Computed values

compound; symmetry; theory; calculated band gap [eV]; measured
B2O3; C2; DFT-HSE06; 8.43; B2O3 (amorphous): optical gap 7.2 eV (UV absorption edge)